Crystal	Space group	Functional	Bulk modulus B0 [GPa]
Al13Mg13Li3As4Se8S20	P-42m, no. 111	r2SCAN	51